Q: What does r2SCAN meta-GGA give for Mg$_{2}$Ir$_{3}$PtGe$_{4}$ (space group No. 115)?
A: The Fermi-level DOS including spin-orbit effects is 0.39 per eV per atom.